Crystal & Space group & Method & Sommerfeld constant [mJ/(mol K²)] \\
\hline
MgTi$_3$Fe$_8$ & R3m & PBEsol+DMFT & 111.36 \\